Simulation summary

Na₃Np₂NbN₆ (P1̄, No. 2), neptunium-237 Mössbauer spectra by r²SCAN -> mean isomer shift δ with respect to NpAl₂ -31 mm/s
Rb3CaNp2O9 (P3m1), 237Np Mössbauer spectrum by r²SCAN -> mean isomer shift δ with respect to NpAl₂ -69 mm/s
neptunium tetrafluoride (C2/c, No. 15), neptunium-237 Mössbauer spectra by r²SCAN -> mean isomer shift δ with respect to NpAl₂ -5 mm/s